{"compound": "ZrMoN₂", "space_group": "#164", "method": "PET-OMat-S (machine-learned potential)", "cell volume (4 atoms) [Å³]": 44.77}
{"compound": "Ta3NbRu4", "space_group": "I4/mmm", "method": "PBE", "cell volume [Å³]": 256.7, "number of formula units Z": 2}